Calculated properties

| Crystal | Symmetry | Theory | Result |
|---|---|---|---|
| Sr6N3HI2 | P-3m1 | r2SCAN+rVV10 | hydrogen electric field gradient (V_zz) 0.00 ×10²¹ V/m²; iodine electric field gradient (V_zz) 19.6 ×10²¹ V/m²; EFG asymmetry parameter η at the I site 0.00; I NQCC (absolute value) 326 MHz; highest NQR transition frequency for I 97.9 MHz |
| orthorhombic GdMoC2 | #62 | r²SCAN | gadolinium electric field gradient (V_zz) -4.86 ×10²¹ V/m²; EFG asymmetry parameter η at the Gd site 0.54; Gd NQCC (absolute value) 149 MHz; highest NQR transition frequency for Gd 78.1 MHz; molybdenum electric field gradient (V_zz) -6.21 ×10²¹ V/m²; EFG asymmetry parameter η at the Mo site 0.88 |
| monoclinic Pd2VTe6 | #12 | r2SCAN+rVV10 | palladium electric field gradient (V_zz) -1.83 ×10²¹ V/m²; EFG asymmetry parameter η at the Pd site 0.83; Pd NQCC (absolute value) 29.2 MHz; highest NQR transition frequency for Pd 7.95 MHz; vanadium electric field gradient (V_zz) -5.64 ×10²¹ V/m²; EFG asymmetry parameter η at the V site 0.40 |
| NaCa2Al4(CO3)4(OH)8Cl | P4/nmm | r2SCAN+rVV10 | sodium electric field gradient (V_zz) 1.26 ×10²¹ V/m²; EFG asymmetry parameter η at the Na site 0.00; Na NQCC (absolute value) 3.18 MHz; highest NQR transition frequency for Na 1.59 MHz; calcium electric field gradient (V_zz) 5.25 ×10²¹ V/m²; EFG asymmetry parameter η at the Ca site 0.98 |
| CaMg2Pt | Pnma | r²SCAN | calcium electric field gradient (V_zz) 3.41 ×10²¹ V/m²; EFG asymmetry parameter η at the Ca site 0.82; Ca NQCC (absolute value) 3.36 MHz; highest NQR transition frequency for Ca 0.669 MHz; magnesium electric field gradient (V_zz) 2.32 ×10²¹ V/m²; EFG asymmetry parameter η at the Mg site 0.73 |
| orthorhombic VWCr14 | #65 | r²SCAN | vanadium electric field gradient (V_zz) -1.23 ×10²¹ V/m²; EFG asymmetry parameter η at the V site 0.67; V NQCC (absolute value) 1.55 MHz; highest NQR transition frequency for V 0.316 MHz; tungsten electric field gradient (V_zz) -5.71 ×10²¹ V/m²; EFG asymmetry parameter η at the W site 0.32 |
| Zr2Cr4Al3C3 i-MAX phase | - | r²SCAN | zirconium electric field gradient (V_zz) -1.75 ×10²¹ V/m²; EFG asymmetry parameter η at the Zr site 0.46; Zr NQCC (absolute value) 7.45 MHz; highest NQR transition frequency for Zr 2.15 MHz |
| monoclinic Ba3In2Al | #14 | r²SCAN | aluminum electric field gradient (V_zz) 1.28 ×10²¹ V/m²; EFG asymmetry parameter η at the Al site 0.53; Al NQCC (absolute value) 4.55 MHz; highest NQR transition frequency for Al 1.30 MHz |
| hexagonal Mg2RhGa3 | #194 | r²SCAN | gallium electric field gradient (V_zz) -6.83 ×10²¹ V/m²; EFG asymmetry parameter η at the Ga site 0.61; Ga NQCC (absolute value) 28.3 MHz; highest NQR transition frequency for Ga 15.0 MHz |
| tetragonal BaMgRh | #129 | r²SCAN | barium electric field gradient (V_zz) -1.78 ×10²¹ V/m²; EFG asymmetry parameter η at the Ba site 0.00; Ba NQCC (absolute value) 10.1 MHz; highest NQR transition frequency for Ba 5.07 MHz; magnesium electric field gradient (V_zz) 0.06 ×10²¹ V/m²; EFG asymmetry parameter η at the Mg site 0.00 |
| tetragonal Ni4Ga3Al | #123 | r²SCAN | aluminum electric field gradient (V_zz) 0.43 ×10²¹ V/m²; EFG asymmetry parameter η at the Al site 0.00; Al NQCC (absolute value) 1.53 MHz; highest NQR transition frequency for Al 0.460 MHz |
| tetragonal LaFeC2 | #76 | r²SCAN | lanthanum electric field gradient (V_zz) 3.76 ×10²¹ V/m²; EFG asymmetry parameter η at the La site 0.87; La NQCC (absolute value) 18.7 MHz; highest NQR transition frequency for La 3.69 MHz; iron electric field gradient (V_zz) 8.75 ×10²¹ V/m²; EFG asymmetry parameter η at the Fe site 0.73 |